Ni2Ge(BO3)2 [R-3] by r2SCAN+U+rVV10 -> electron density of states mass 22 m_e, effective density of conduction states at 300 K 2.6e+21 per cm³, distance to the next conduction band of its spin 0.05 eV, hole mass 4.3 m_e, hole density of states mass 14 m_e, effective density of valence states at 300 K 1.2e+21 per cm³
Na2LaInF8 [Pmmm] by DFT (r2SCAN) -> electron density of states mass 0.76 m_e, effective density of conduction states at 300 K 1.7e+19 per cm³, distance to the next conduction band 1.55 eV, hole mass 4.2 m_e, hole density of states mass 12 m_e, effective density of valence states at 300 K 1e+21 per cm³
Rb2CuIrCl6 [P-3m1, No. 164] by r2SCAN+rVV10 -> electron density of states mass 2.9 m_e, effective density of conduction states at 300 K 1.2e+20 per cm³, distance to the next conduction band 0.41 eV, hole mass 20 m_e, hole density of states mass 28 m_e, effective density of valence states at 300 K 3.8e+21 per cm³
SrLaAsSe [R3m, No. 160] by r2SCAN+rVV10 -> electron density of states mass 0.98 m_e, effective density of conduction states at 300 K 2.4e+19 per cm³, distance to the next conduction band 1.77 eV, hole mass 0.86 m_e, hole density of states mass 1.3 m_e, effective density of valence states at 300 K 3.8e+19 per cm³
CuCl2·2H2O [Pmna] by r2SCAN+rVV10 -> electron density of states mass 20 m_e, effective density of conduction states at 300 K 2.2e+21 per cm³, distance to the next conduction band of its spin 0.00 eV, hole mass 3.2 m_e, hole density of states mass 3.9 m_e, effective density of valence states at 300 K 1.9e+20 per cm³
In4S3 [Pnnm, No. 58] by r2SCAN+rVV10 -> electron density of states mass 0.30 m_e, effective density of conduction states at 300 K 4.1e+18 per cm³, distance to the next conduction band 0.17 eV, hole mass 0.36 m_e, hole density of states mass 0.57 m_e, effective density of valence states at 300 K 1.1e+19 per cm³
CsRbAu2O2 [Amm2, No. 38] by r2SCAN+rVV10 -> electron density of states mass 1.5 m_e, effective density of conduction states at 300 K 4.8e+19 per cm³, distance to the next conduction band 0.65 eV, hole mass 0.57 m_e, hole density of states mass 2.7 m_e, effective density of valence states at 300 K 1.1e+20 per cm³
Cs2KYF6 [Fm-3m] by DFT (r2SCAN) -> electron density of states mass 0.48 m_e, effective density of conduction states at 300 K 8.4e+18 per cm³, distance to the next conduction band 1.08 eV, hole mass 11 m_e, hole density of states mass 29 m_e, effective density of valence states at 300 K 3.9e+21 per cm³
C22H28Cd3N2O14P2 [P-1, No. 2] by r2SCAN+rVV10 -> electron density of states mass 9.6 m_e, effective density of conduction states at 300 K 7.5e+20 per cm³, distance to the next conduction band 0.98 eV, hole mass 11 m_e, hole density of states mass 10 m_e, effective density of valence states at 300 K 8.4e+20 per cm³
CaLaCuTe2Se [Cmcm] by r2SCAN+rVV10 -> electron density of states mass 0.90 m_e, effective density of conduction states at 300 K 2.2e+19 per cm³, distance to the next conduction band 0.23 eV, hole mass 0.81 m_e, hole density of states mass 0.78 m_e, effective density of valence states at 300 K 1.7e+19 per cm³
CsCo2PuBr8 [R-3, No. 148] by r2SCAN+U+rVV10 -> electron density of states mass 20 m_e, effective density of conduction states at 300 K 2.3e+21 per cm³, distance to the next conduction band of its spin 0.00 eV, hole density of states mass 19 m_e, effective density of valence states at 300 K 2.1e+21 per cm³, distance to the next valence band of its spin 0.20 eV
CoB4O7 [Cmcm] by r2SCAN+U -> electron density of states mass 23 m_e, effective density of conduction states at 300 K 2.8e+21 per cm³, distance to the next conduction band of its spin 0.13 eV, hole mass 15 m_e, hole density of states mass 15 m_e, effective density of valence states at 300 K 1.5e+21 per cm³